Computed values

Calculations on Ga2AlAs3 (I-4m2) (+0.75% uniaxial strain along [100]) with DFT (PBEsol) (remark: doubtful) yield a lattice thermal conductivity along the c axis at 300 K of 21.62 W/(m K).